Simulation summary

LDA predicts that tetragonal CdAu2SiS4 (space group I-42m, no. 121) has a cell volume V of 336.0 Å³ and a number of formula units Z of 2.
PET-OMat-S (machine-learned potential) gives tetragonal PdIrFe4Si2 (space group P-4m2, no. 115) a cell volume (8 atoms) of 100.1 Å³.
r²SCAN gives Sc3Ge (space group P42/n) a unit cell volume (Z = 8) of 701.4 Å³ and a volume per atom of 21.92 Å³.
PET-MAD-S 1.6 (machine-learned potential) predicts that monoclinic Cs5F4Br (space group C2/m, no. 12) has a cell volume V (20 atoms) of 623.7 Å³.
PET-OMAD-S (machine-learned potential) gives rhombohedral Sc3Y5P8 (space group R-3m, no. 166) a unit cell volume (hexagonal axes, 48 atoms) of 987.3 Å³.
HSE06+D3 predicts that monoclinic C6F4I2 (space group P21/c, no. 14) has a conventional cell volume of 448.5 Å³, a number of formula units Z of 2 and a volume per atom of 18.69 Å³.
r²SCAN predicts that cubic tantalum(II) oxide (space group Pm-3m, no. 221) has a unit cell volume of 74.54 Å³, a number of atoms in the cell of 6 and a volume per atom of 12.42 Å³.
LDA gives tetragonal InBiO2S (space group I4mm, no. 107) a volume of the conventional unit cell (Z = 2) of 160.0 Å³.
LDA gives orthorhombic Al3Ni5 (space group Cmmm, no. 65) a conventional cell volume (16 atoms) of 175.2 Å³.
PET-OMAD-S (machine-learned potential) predicts that cubic barium metatitanate has a unit cell volume (Z = 1) of 62.78 Å³.
MACE-MPA-0 (machine-learned potential) predicts that monoclinic Zn3Cd3Se2Te4 (space group Cm, no. 8) has a unit cell volume (Z = 2) of 744.6 Å³.
r²SCAN+rVV10 predicts that SrSnSb2 (space group P4/mmm) has a cell volume of 114.5 Å³ and a number of formula units Z of 1.
r²SCAN predicts that tetragonal PtNiSi4 (space group P4/mmm, no. 123) has a unit cell volume of 87.18 Å³ and a number of formula units Z of 1.
EAM (force field) gives orthorhombic ordered TaW0.5Mo2.5 (space group Fmmm, no. 69) a unit cell volume of 518.0 Å³ and a number of atoms in the cell of 32.
GGA-PBEsol gives tetragonal Zn6AuNiRh4 (space group I4/mmm, no. 139) a volume of the conventional unit cell (Z = 2) of 318.0 Å³.
r²SCAN predicts that tetragonal ZnHgPt2 (space group P4/mmm, no. 123) has a unit cell volume of 63.44 Å³ and a number of formula units Z of 1.
GGA-PBE gives hexagonal CrMo3Hf9As (space group P63/mmc, no. 194) a conventional cell volume (Z = 2) of 555.8 Å³.
r²SCAN+rVV10 gives monoclinic Mo2SnO5 (space group P21/c, no. 14) a unit cell volume of 830.7 Å³ and a number of atoms in the cell of 64.
r²SCAN predicts that tetragonal Mo3Co4 (space group I4/mmm, no. 139) has a unit cell volume of 175.5 Å³ and a number of formula units Z of 2.
GGA-PBEsol predicts that trigonal ordered Cd0.5Zn0.5S0.5Se0.5 (space group P3m1, no. 156) has a volume of the unit cell (4 atoms) of 94.12 Å³.
r²SCAN gives Ni3Ag3Sn2 (space group P4mm) a cell volume V of 125.0 Å³ and a number of formula units Z of 1.
PET-OMat-S (machine-learned potential) gives Pd2PtNi5 (space group Cmmm) a unit-cell volume of 202.4 Å³ and a number of formula units Z of 2.
r²SCAN+D3(BJ) predicts that trigonal Ga5In3Se5S3 (space group P3m1, no. 156) has a conventional cell volume of 402.1 Å³ and a number of formula units Z of 1.
r²SCAN gives monoclinic dipotassium cyanamide (space group C2/m, no. 12) a cell volume of 179.1 Å³, a number of atoms in the cell of 10 and a volume per atom of 17.91 Å³.